DFT results

| Crystal | Symmetry | Functional | Result |
|---|---|---|---|
| ordered Hg0.25Zn0.75Se | P3m1, trigonal | PET-OMat-S+D3(BJ) (machine-learned potential) | unit-cell volume 194.3 Å³; number of atoms in the cell 8; volume per atom 24.28 Å³ |
| Cd3Y4Ag | P4/mmm | r2SCAN meta-GGA | unit-cell volume 203.9 Å³; number of formula units Z 1 |
| InSbS3 | Pmn21, orthorhombic | rVV10 | unit-cell volume (Z = 4) 507.8 Å³; volume per atom 25.39 Å³ |
| ordered In0.5Al0.5Bi | P-4m2, tetragonal | HISS+SOC | unit-cell volume (8 atoms) 277.3 Å³; volume per atom 34.66 Å³ |
| CaGe4O9 | C2, monoclinic | MACE-MPA-0 (machine-learned potential) | unit-cell volume 352.4 Å³; number of formula units Z 2 |
| AuPt3 | I4/mmm, tetragonal | DFT (PBEsol) | unit-cell volume 123.9 Å³; number of atoms in the cell 8 |
| Sn5SSe3Te | R3m, rhombohedral | HSE06 hybrid DFT | unit-cell volume (hexagonal axes) 842.7 Å³; number of formula units Z 3 |
| NaLi2Sc3N3Cl3 | Cm, monoclinic | PET-OMat-S (machine-learned potential) | unit-cell volume (Z = 2) 367.1 Å³ |
| Sc2HfPd | P4/mmm | r2SCAN meta-GGA | unit-cell volume (4 atoms) 81.72 Å³; volume per atom 20.43 Å³ |
| AgCu2GaTe4 | I-42m, tetragonal | r2SCAN meta-GGA | unit-cell volume 440.4 Å³; number of atoms in the cell 16 |
| Sr3ScGaO6 | R-3c | r2SCAN meta-GGA | unit-cell volume (hexagonal axes) 893.0 Å³; number of formula units Z 6; volume per atom 13.53 Å³ |
| LaNdZr2O7 | Imma | r2SCAN meta-GGA | unit-cell volume 623.0 Å³; number of atoms in the cell 44 |